KPrTe₂ (#166), holes by DFT-HSE06 => Seebeck coefficient S at T = 900 K and doping concentration 1e+18 cm⁻³ 656 μV K⁻¹, Seebeck coefficient S at T = 900 K and doping concentration 1e+19 cm⁻³ 458 μV K⁻¹, Seebeck coefficient S at T = 900 K and doping concentration 1e+20 cm⁻³ 266 μV K⁻¹, Seebeck coefficient S at T = 900 K and doping concentration 1e+21 cm⁻³ 113 μV K⁻¹
LaAuAl₂ (#63) by DFT-r2SCAN => average imaginary part of the interband relative permittivity (800–2500 nm) 30
LiBaRh2As2 (P-3m1) by DFT-r2SCAN => imaginary dielectric function ε_2 (interband only) at 0.5 eV 25, imaginary dielectric function ε_2 (interband only) at 0.75 eV 22, imaginary dielectric function ε_2 (interband only) at 1 eV 10, imaginary dielectric function ε_2 (interband only) at 1.25 eV 9.3, imaginary dielectric function ε_2 (interband only) at 1.5 eV 11, imaginary dielectric function ε_2 (interband only) at 2 eV 15
Cs₄Np₃O₁₀ (#139) by r2SCAN+U => average Bader charge of Cs 0.84 e, average Bader charge of Np 2.71 e, average Bader charge of O -1.15 e